r²SCAN + spin-orbit coupling gives holes in NaZnF3 (Pnma) a S at carrier concentration 1e+18 cm⁻³ and T = 900 K of 839 μV K⁻¹, a S at carrier concentration 1e+19 cm⁻³ and T = 900 K of 640 μV K⁻¹, a S at carrier concentration 1e+20 cm⁻³ and T = 900 K of 442 μV K⁻¹ and a S at carrier concentration 1e+21 cm⁻³ and T = 900 K of 243 μV K⁻¹. r²SCAN + spin-orbit coupling predicts that holes in Sr4N2S (Cmcm) (remark: The undoped crystal's own electrons and holes change the coefficient by 10 μV/K or more up to 10¹⁹ per cm³ at 900 K, and the second set's often at heavier doping and lower temperature too. Those values, of which some even have their sign reversed, hang on the gap, and on giving electrons and holes the same relaxation time. r2SCAN usually makes a gap too narrow. HSE06 gives these bands a gap of 1.32 eV) has a S at carrier concentration 1e+18 cm⁻³ and T = 900 K of -64 μV K⁻¹, a S at carrier concentration 1e+19 cm⁻³ and T = 900 K of 515 μV K⁻¹, a S at carrier concentration 1e+20 cm⁻³ and T = 900 K of 348 μV K⁻¹ and a S at carrier concentration 1e+21 cm⁻³ and T = 900 K of 169 μV K⁻¹. r²SCAN + spin-orbit coupling predicts that electrons in arsenopyrite-type RhP2 (P21/c) (remark: The undoped crystal's own electrons and holes change the coefficient by 10 μV/K or more up to 10¹⁹ per cm³ at 600 K and up to 10²⁰ at 900 K, and the second set's often at heavier doping and lower temperature too. Those values, of which some even have their sign reversed, hang on the gap, and on giving electrons and holes the same relaxation time. r2SCAN usually makes a gap too narrow. HSE06 gives these bands a gap of 0.81 eV) has a S at carrier concentration 1e+18 cm⁻³ and T = 900 K of 242 μV K⁻¹, a S at carrier concentration 1e+19 cm⁻³ and T = 900 K of 170 μV K⁻¹, a S at carrier concentration 1e+20 cm⁻³ and T = 900 K of -273 μV K⁻¹ and a S at carrier concentration 1e+21 cm⁻³ and T = 900 K of -190 μV K⁻¹. r²SCAN + spin-orbit coupling predicts that positive charge carriers (holes) in perovskite ZnGeO3 (Pnma, no. 62) has a S at carrier concentration 1e+18 cm⁻³ and T = 900 K of 852 μV K⁻¹, a S at carrier concentration 1e+19 cm⁻³ and T = 900 K of 654 μV K⁻¹, a S at carrier concentration 1e+20 cm⁻³ and T = 900 K of 456 μV K⁻¹ and a S at carrier concentration 1e+21 cm⁻³ and T = 900 K of 259 μV K⁻¹. r²SCAN + spin-orbit coupling predicts that electrons as charge carriers in ZrAlSbO6 (P42nm, no. 102) has a S at carrier concentration 1e+18 cm⁻³ and T = 900 K of -664 μV K⁻¹, a S at carrier concentration 1e+19 cm⁻³ and T = 900 K of -466 μV K⁻¹, a S at carrier concentration 1e+20 cm⁻³ and T = 900 K of -274 μV K⁻¹ and a S at carrier concentration 1e+21 cm⁻³ and T = 900 K of -119 μV K⁻¹. HSE06 + spin-orbit coupling gives holes in SrBiS2F (P4/nmm) a S at carrier concentration 1e+18 cm⁻³ and T = 900 K of 13 μV K⁻¹, a S at carrier concentration 1e+19 cm⁻³ and T = 900 K of 365 μV K⁻¹, a S at carrier concentration 1e+20 cm⁻³ and T = 900 K of 215 μV K⁻¹ and a S at carrier concentration 1e+21 cm⁻³ and T = 900 K of 74 μV K⁻¹. r²SCAN + spin-orbit coupling predicts that electrons in Cu3SbS3 (P212121) (remark: The undoped crystal's own electrons and holes change the coefficient by 10 μV/K or more up to 10¹⁸ per cm³ at 900 K, and the second set's often at heavier doping and lower temperature too. Those values hang on the gap, and on giving electrons and holes the same relaxation time. r2SCAN usually makes a gap too narrow. HSE06 gives these bands a gap of 1.93 eV) has a S at carrier concentration 1e+18 cm⁻³ and T = 900 K of -666 μV K⁻¹, a S at carrier concentration 1e+19 cm⁻³ and T = 900 K of -531 μV K⁻¹, a S at carrier concentration 1e+20 cm⁻³ and T = 900 K of -334 μV K⁻¹ and a S at carrier concentration 1e+21 cm⁻³ and T = 900 K of -143 μV K⁻¹. r²SCAN + spin-orbit coupling predicts that electrons as charge carriers in Zn2Sr2O2TeS (P3m1, no. 156) (remark: The undoped crystal's own electrons and holes change the coefficient by 10 μV/K or more up to 10¹⁸ per cm³ at 900 K, and the second set's often at heavier doping and lower temperature too. Those values hang on the gap, and on giving electrons and holes the same relaxation time. r2SCAN usually makes a gap too narrow. HSE06 gives these bands a gap of 1.30 eV) has a S at carrier concentration 1e+18 cm⁻³ and T = 900 K of -471 μV K⁻¹, a S at carrier concentration 1e+19 cm⁻³ and T = 900 K of -304 μV K⁻¹ and a S at carrier concentration 1e+20 cm⁻³ and T = 900 K of -126 μV K⁻¹. HSE06 + spin-orbit coupling predicts that electrons as charge carriers in SnCuLa (P63/mmc, no. 194) has a S at carrier concentration 1e+18 cm⁻³ and T = 900 K of -23 μV K⁻¹, a S at carrier concentration 1e+19 cm⁻³ and T = 900 K of -23 μV K⁻¹, a S at carrier concentration 1e+20 cm⁻³ and T = 900 K of -24 μV K⁻¹ and a S at carrier concentration 1e+21 cm⁻³ and T = 900 K of -30 μV K⁻¹. r²SCAN + spin-orbit coupling gives holes in Pt2Ge3 (Pnma) (remark: The undoped crystal's own electrons and holes change the coefficient by 10 μV/K or more up to 10²¹ per cm³ at 300 K, up to 10²¹ at 600 K and up to 10²¹ at 900 K, and the second set's often at heavier doping and lower temperature too. Those values, of which some even have their sign reversed, hang on the overlap, and on giving electrons and holes the same relaxation time) a S at carrier concentration 1e+18 cm⁻³ and T = 900 K of -5 μV K⁻¹, a S at carrier concentration 1e+19 cm⁻³ and T = 900 K of -5 μV K⁻¹, a S at carrier concentration 1e+20 cm⁻³ and T = 900 K of -5 μV K⁻¹ and a S at carrier concentration 1e+21 cm⁻³ and T = 900 K of -4 μV K⁻¹. HSE06 + spin-orbit coupling gives positive charge carriers (holes) in MgY2F8 (C2/m, no. 12) (remark: The holes are so heavy that they may hop rather than move in bands, which the calculation assumes) a S at carrier concentration 1e+18 cm⁻³ and T = 900 K of 871 μV K⁻¹, a S at carrier concentration 1e+19 cm⁻³ and T = 900 K of 672 μV K⁻¹, a S at carrier concentration 1e+20 cm⁻³ and T = 900 K of 474 μV K⁻¹ and a S at carrier concentration 1e+21 cm⁻³ and T = 900 K of 274 μV K⁻¹. HSE06 + spin-orbit coupling predicts that positive charge carriers (holes) in YAgC2O6 (C2/c, no. 15) (remark: The holes are so heavy that they may hop rather than move in bands, which the calculation assumes) has a S at carrier concentration 1e+18 cm⁻³ and T = 900 K of 844 μV K⁻¹, a S at carrier concentration 1e+19 cm⁻³ and T = 900 K of 646 μV K⁻¹, a S at carrier concentration 1e+20 cm⁻³ and T = 900 K of 447 μV K⁻¹ and a S at carrier concentration 1e+21 cm⁻³ and T = 900 K of 245 μV K⁻¹. r²SCAN + spin-orbit coupling predicts that positive charge carriers (holes) in barite-type SrSO4 has a S at carrier concentration 1e+18 cm⁻³ and T = 900 K of 859 μV K⁻¹, a S at carrier concentration 1e+19 cm⁻³ and T = 900 K of 661 μV K⁻¹, a S at carrier concentration 1e+20 cm⁻³ and T = 900 K of 463 μV K⁻¹ and a S at carrier concentration 1e+21 cm⁻³ and T = 900 K of 267 μV K⁻¹. r²SCAN + spin-orbit coupling gives holes in Sn5Se7 (C2/m) (remark: The undoped crystal's own electrons and holes change the coefficient by 10 μV/K or more up to 10²⁰ per cm³ at 300 K, up to 10²¹ at 600 K and up to 10²¹ at 900 K, and the second set's often at heavier doping and lower temperature too. Those values, of which some even have their sign reversed, hang on the overlap, and on giving electrons and holes the same relaxation time. r2SCAN can close a real gap. HSE06 gives these bands no gap) a S at carrier concentration 1e+20 cm⁻³ and T = 900 K of 7 μV K⁻¹ and a S at carrier concentration 1e+21 cm⁻³ and T = 900 K of 20 μV K⁻¹. HSE06 + spin-orbit coupling gives electrons in K4BeP2 (R-3m) a S at carrier concentration 1e+18 cm⁻³ and T = 900 K of -490 μV K⁻¹, a S at carrier concentration 1e+19 cm⁻³ and T = 900 K of -295 μV K⁻¹ and a S at carrier concentration 1e+20 cm⁻³ and T = 900 K of -123 μV K⁻¹. r²SCAN + spin-orbit coupling gives positive charge carriers (holes) in InIrLi2 (F-43m, no. 216) (remark: The undoped crystal's own electrons and holes change the coefficient by 10 μV/K or more up to 10²¹ per cm³ at 300 K, up to 10²¹ at 600 K and up to 10²¹ at 900 K, and the second set's often at heavier doping and lower temperature too. Those values, of which some even have their sign reversed, hang on the overlap, and on giving electrons and holes the same relaxation time. HSE06 gives these bands no gap) a S at carrier concentration 1e+18 cm⁻³ and T = 900 K of -15 μV K⁻¹, a S at carrier concentration 1e+19 cm⁻³ and T = 900 K of -15 μV K⁻¹, a S at carrier concentration 1e+20 cm⁻³ and T = 900 K of -15 μV K⁻¹ and a S at carrier concentration 1e+21 cm⁻³ and T = 900 K of -17 μV K⁻¹. HSE06 + spin-orbit coupling gives electrons as charge carriers in chalcopyrite ZnSiAs2 a S at carrier concentration 1e+18 cm⁻³ and T = 900 K of -659 μV K⁻¹, a S at carrier concentration 1e+19 cm⁻³ and T = 900 K of -461 μV K⁻¹, a S at carrier concentration 1e+20 cm⁻³ and T = 900 K of -272 μV K⁻¹ and a S at carrier concentration 1e+21 cm⁻³ and T = 900 K of -126 μV K⁻¹. r²SCAN + spin-orbit coupling gives electrons as charge carriers in V2SnCaO8 (C2/m, no. 12) a S at carrier concentration 1e+18 cm⁻³ and T = 900 K of -799 μV K⁻¹, a S at carrier concentration 1e+19 cm⁻³ and T = 900 K of -600 μV K⁻¹, a S at carrier concentration 1e+20 cm⁻³ and T = 900 K of -402 μV K⁻¹ and a S at carrier concentration 1e+21 cm⁻³ and T = 900 K of -200 μV K⁻¹. r²SCAN + spin-orbit coupling gives positive charge carriers (holes) in Li2O2 (P-6m2, no. 187) a S at carrier concentration 1e+18 cm⁻³ and T = 900 K of 837 μV K⁻¹, a S at carrier concentration 1e+19 cm⁻³ and T = 900 K of 639 μV K⁻¹, a S at carrier concentration 1e+20 cm⁻³ and T = 900 K of 441 μV K⁻¹ and a S at carrier concentration 1e+21 cm⁻³ and T = 900 K of 249 μV K⁻¹. r²SCAN + spin-orbit coupling gives electrons as charge carriers in Bi6GeTe10 (R-3m, no. 166) (remark: The undoped crystal's own electrons and holes change the coefficient by 10 μV/K or more up to 10¹⁹ per cm³ at 300 K, up to 10¹⁹ at 600 K and up to 10²⁰ at 900 K, and the second set's often at heavier doping and lower temperature too. Those values hang on the gap, and on giving electrons and holes the same relaxation time. r2SCAN usually makes a gap too narrow. HSE06 gives these bands a gap of 0.02 eV) a S at carrier concentration 1e+18 cm⁻³ and T = 900 K of -22 μV K⁻¹, a S at carrier concentration 1e+19 cm⁻³ and T = 900 K of -37 μV K⁻¹ and a S at carrier concentration 1e+20 cm⁻³ and T = 900 K of -108 μV K⁻¹. HSE06 + spin-orbit coupling predicts that electrons as charge carriers in SrSbF5 (Pbcm, no. 57) has a S at carrier concentration 1e+18 cm⁻³ and T = 900 K of -682 μV K⁻¹, a S at carrier concentration 1e+19 cm⁻³ and T = 900 K of -484 μV K⁻¹, a S at carrier concentration 1e+20 cm⁻³ and T = 900 K of -291 μV K⁻¹ and a S at carrier concentration 1e+21 cm⁻³ and T = 900 K of -115 μV K⁻¹. HSE06 + spin-orbit coupling predicts that holes in CaAl2As2O7 (R32) (remark: The holes are so heavy that they may hop rather than move in bands, which the calculation assumes) has a S at carrier concentration 1e+18 cm⁻³ and T = 900 K of 871 μV K⁻¹, a S at carrier concentration 1e+19 cm⁻³ and T = 900 K of 672 μV K⁻¹, a S at carrier concentration 1e+20 cm⁻³ and T = 900 K of 474 μV K⁻¹ and a S at carrier concentration 1e+21 cm⁻³ and T = 900 K of 276 μV K⁻¹. r²SCAN + spin-orbit coupling gives electrons as charge carriers in Bi10O24Se3 (C2, no. 5) a S at carrier concentration 1e+18 cm⁻³ and T = 900 K of -645 μV K⁻¹, a S at carrier concentration 1e+19 cm⁻³ and T = 900 K of -446 μV K⁻¹, a S at carrier concentration 1e+20 cm⁻³ and T = 900 K of -250 μV K⁻¹ and a S at carrier concentration 1e+21 cm⁻³ and T = 900 K of -73 μV K⁻¹. r²SCAN + spin-orbit coupling gives electrons as charge carriers in Mo3InTe3 (P63/m, no. 176) (remark: The undoped crystal's own electrons and holes change the coefficient by 10 μV/K or more up to 10²⁰ per cm³ at 300 K, up to 10²¹ at 600 K and up to 10²¹ at 900 K, and the second set's often at heavier doping and lower temperature too. Those values, of which some even have their sign reversed, hang on the overlap, and on giving electrons and holes the same relaxation time. r2SCAN can close a real gap) a S at carrier concentration 1e+18 cm⁻³ and T = 900 K of -6 μV K⁻¹, a S at carrier concentration 1e+19 cm⁻³ and T = 900 K of -6 μV K⁻¹, a S at carrier concentration 1e+20 cm⁻³ and T = 900 K of -7 μV K⁻¹ and a S at carrier concentration 1e+21 cm⁻³ and T = 900 K of -21 μV K⁻¹. r²SCAN + spin-orbit coupling predicts that holes in Ga4GeSb2Te (I-42m) (remark: The undoped crystal's own electrons and holes change the coefficient by 10 μV/K or more up to 10¹⁸ per cm³ at 600 K and up to 10¹⁹ at 900 K, and the second set's often at heavier doping and lower temperature too. Those values, of which some even have their sign reversed, hang on the gap, and on giving electrons and holes the same relaxation time. r2SCAN usually makes a gap too narrow. HSE06 gives these bands a gap of 0.74 eV) has a S at carrier concentration 1e+18 cm⁻³ and T = 900 K of -77 μV K⁻¹, a S at carrier concentration 1e+19 cm⁻³ and T = 900 K of 274 μV K⁻¹, a S at carrier concentration 1e+20 cm⁻³ and T = 900 K of 195 μV K⁻¹ and a S at carrier concentration 1e+21 cm⁻³ and T = 900 K of 83 μV K⁻¹. HSE06 + spin-orbit coupling gives holes in rock-salt PbSe (Fm-3m) a S at carrier concentration 1e+18 cm⁻³ and T = 900 K of 15 μV K⁻¹, a S at carrier concentration 1e+19 cm⁻³ and T = 900 K of 154 μV K⁻¹, a S at carrier concentration 1e+20 cm⁻³ and T = 900 K of 187 μV K⁻¹ and a S at carrier concentration 1e+21 cm⁻³ and T = 900 K of 118 μV K⁻¹. r²SCAN + spin-orbit coupling predicts that electrons as charge carriers in NiNb2Se2S4 (C2/m, no. 12) (remark: The undoped crystal's own electrons and holes change the coefficient by 10 μV/K or more up to 10²¹ per cm³ at 300 K, up to 10²¹ at 600 K and up to 10²¹ at 900 K, and the second set's often at heavier doping and lower temperature too. Those values hang on the overlap, and on giving electrons and holes the same relaxation time. r2SCAN can close a real gap. HSE06 gives these bands no gap) has a S at carrier concentration 1e+18 cm⁻³ and T = 900 K of -17 μV K⁻¹, a S at carrier concentration 1e+19 cm⁻³ and T = 900 K of -16 μV K⁻¹, a S at carrier concentration 1e+20 cm⁻³ and T = 900 K of -15 μV K⁻¹ and a S at carrier concentration 1e+21 cm⁻³ and T = 900 K of -5 μV K⁻¹. HSE06 + spin-orbit coupling predicts that positive charge carriers (holes) in WSc2O6 (P321, no. 150) (remark: The holes are so heavy that they may hop rather than move in bands, which the calculation assumes) has a S at carrier concentration 1e+18 cm⁻³ and T = 900 K of 863 μV K⁻¹, a S at carrier concentration 1e+19 cm⁻³ and T = 900 K of 664 μV K⁻¹, a S at carrier concentration 1e+20 cm⁻³ and T = 900 K of 466 μV K⁻¹ and a S at carrier concentration 1e+21 cm⁻³ and T = 900 K of 269 μV K⁻¹. r²SCAN + spin-orbit coupling predicts that positive charge carriers (holes) in Cd2HgS3 (Cc, no. 9) (remark: The undoped crystal's own electrons and holes change the coefficient by 10 μV/K or more up to 10¹⁸ per cm³ at 900 K, and the second set's often at heavier doping and lower temperature too. Those values hang on the gap, and on giving electrons and holes the same relaxation time. r2SCAN usually makes a gap too narrow. HSE06 gives these bands a gap of 1.51 eV) has a S at carrier concentration 1e+18 cm⁻³ and T = 900 K of 618 μV K⁻¹, a S at carrier concentration 1e+19 cm⁻³ and T = 900 K of 530 μV K⁻¹, a S at carrier concentration 1e+20 cm⁻³ and T = 900 K of 334 μV K⁻¹ and a S at carrier concentration 1e+21 cm⁻³ and T = 900 K of 149 μV K⁻¹. r²SCAN + spin-orbit coupling gives holes in CuAlGeS4 (I-4) a S at carrier concentration 1e+18 cm⁻³ and T = 900 K of 864 μV K⁻¹, a S at carrier concentration 1e+19 cm⁻³ and T = 900 K of 665 μV K⁻¹, a S at carrier concentration 1e+20 cm⁻³ and T = 900 K of 467 μV K⁻¹ and a S at carrier concentration 1e+21 cm⁻³ and T = 900 K of 268 μV K⁻¹. HSE06 + spin-orbit coupling predicts that electrons as charge carriers in GaIn7O12 (C2/c, no. 15) has a S at carrier concentration 1e+18 cm⁻³ and T = 900 K of -446 μV K⁻¹, a S at carrier concentration 1e+19 cm⁻³ and T = 900 K of -253 μV K⁻¹ and a S at carrier concentration 1e+20 cm⁻³ and T = 900 K of -94 μV K⁻¹. HSE06 + spin-orbit coupling gives electrons as charge carriers in Bi2C3O9 (I213, no. 199) a S at carrier concentration 1e+18 cm⁻³ and T = 900 K of -751 μV K⁻¹, a S at carrier concentration 1e+19 cm⁻³ and T = 900 K of -552 μV K⁻¹, a S at carrier concentration 1e+20 cm⁻³ and T = 900 K of -354 μV K⁻¹ and a S at carrier concentration 1e+21 cm⁻³ and T = 900 K of -161 μV K⁻¹.